DFT results

- monoclinic Cs2Cd2O3 in P21/c, monoclinic: DFT-r2SCAN hole mass (at 11° from the normal to the ab plane) 1.4 m_e, hole mass (along b) 3.1 m_e, hole mass (at 11° from a) 5.3 m_e
- tetragonal La2Ag4GaAl3 in P-4m2, tetragonal: DFT-r2SCAN plasma frequency 4.73 eV, rms Fermi velocity 5.49 ×10⁵ m/s, resistivity times mean free path 13.0 ×10⁻¹⁶ Ω m², lowest plasma frequency 3.70 eV, highest plasma frequency 5.16 eV, resistivity times mean free path along best axis 11.0 ×10⁻¹⁶ Ω m²
- hexagonal YZnIn in P63mc, hexagonal: DFT-r2SCAN shear modulus 54.8 GPa, Young's modulus 131 GPa, Poisson ratio 0.19, density 6.59 g/cm³, hydrostatic bulk modulus 70.4 GPa, universal anisotropy index 0.15
- monoclinic C13H14Cl2N2Pb in P21/m, monoclinic, (011) surface plane, top layer Cl, then PbH, H, C, CH, H, NCl, C2N and CH, from the bulk band edges: r2SCAN+rVV10 surface ionization energy 6.35 eV
- monoclinic Sc6NS5 in C2/m, monoclinic: DFT-r2SCAN interband ε2 (0.5 eV) 40, interband ε2 (0.75 eV) 32, interband ε2 (1 eV) 26, interband ε2 (1.25 eV) 14, interband ε2 (1.5 eV) 7.5, interband ε2 (2 eV) 4.5
- F-43m BP(100)/P3121 Te(10-10) heterostructure: r2SCAN+rVV10 with HSE06 band edges valence offset (film less substrate) -0.993 eV, conduction offset (film less substrate) 0.546 eV
- Cs2NaLuBi2 in Ibam: r2SCAN+rVV10 quadrupole coupling size (Na) 1.74 MHz, highest NQR line (Na) 0.992 MHz, field gradient Vzz (Lu) -9.69 ×10²¹ V/m², field gradient's asymmetry (Lu) 0.43, quadrupole coupling size (Lu) 818 MHz, highest NQR line (Lu) 172 MHz
- monoclinic Sr2AgGaF8 in C2/m, monoclinic: DFT-r2SCAN (remark: elastically unstable) elastic constant (C11) 120 GPa, elastic constant (C12) 12.9 GPa, elastic constant (C13) 54.8 GPa, elastic constant (C22) 83.2 GPa, elastic constant (C23) 17.4 GPa, elastic constant (C33) 90.7 GPa
- rhombohedral SrCa2Zn2Si2 in R-3m, rhombohedral: r2SCAN+rVV10 states at the Fermi level per eV per atom of its element (Sr 4d) 0.28, states at the Fermi level per eV per atom of its element (Ca 3d) 0.41, states at the Fermi level per eV per atom of its element (Zn 3d) 0.006, states at the Fermi level per eV per atom of its element (Si 3p) 0.14
- monoclinic Na4Ti5O12 in C2/m, monoclinic, holes in the valence band: r2SCAN+SOC Seebeck coefficient at 600 K (doping 1e+18 per cm³) 785 μV/K, Seebeck coefficient at 600 K (doping 1e+19 per cm³) 587 μV/K, Seebeck coefficient at 600 K (doping 1e+20 per cm³) 389 μV/K, Seebeck coefficient at 600 K (doping 1e+21 per cm³) 195 μV/K
- monoclinic Sr2CmSbO6 in P21/c, monoclinic: DFT-HSE06 theoretical least direct gap 4.58 eV, theoretical band gap with spin-orbit coupling 3.83 eV
- CuHgGaTe3 in Cm: DFT-PBEsol bulk modulus 50 GPa
- RhPtAuIn in F-43m: DFT-r2SCAN formation energy -0.26 eV/atom
- orthorhombic Y2Pd4Al5 in Fmmm, orthorhombic: DFT-r2SCAN colour CIELAB (L*) 78, colour CIELAB (a*) 1, colour CIELAB (b*) 13, colour CIELAB (C*) 13
- stannite Cu2CdSnTe4, -0.8% uniaxial strain along [001]: DFT-r2SCAN lattice constant a 6.273 Å, lattice constant c 12.27 Å, density 5.973 g/cm³, mean distance to the nearest neighbour 2.643 Å, shortest distance from Te to its first shell of neighbours 2.584 Å, longest distance from Te to its first shell of neighbours 2.838 Å [experimental value: unstrained Cu2CdSnTe4 (tetragonal, I-42m): a = 6.196 Å, density = 6.1318 g/cm³ (calculated from lattice parameters, X-ray diffraction)]
- orthorhombic Co6Pd2FeNi in Amm2, orthorhombic: DFT-HSE06 (remark: doubtful: it includes the strain energy of another functional's geometry) energy of mixing from Co3PdNi and Co3PdFe in the Cmcm structure -0.434 meV/atom